DFT results

BiSn$_6$Au$_3$Sb$_2$ (C2/m), +0.75% uniaxial strain along [001] by r2SCAN → softest optical mode frequency at q = 0 (negative if unstable) 40.73 cm^-1
Fd$\bar{3}$m MgAl$_2$O$_4$(110) deposited on Pbam Bi$_2$Al$_4$O$_9$(100) by r²SCAN+rVV10 with HSE06 band edges → valence band offset of MgAl$_2$O$_4$ with respect to Bi$_2$Al$_4$O$_9$ -1.37 eV, conduction band offset of MgAl$_2$O$_4$ with respect to Bi$_2$Al$_4$O$_9$ 2.04 eV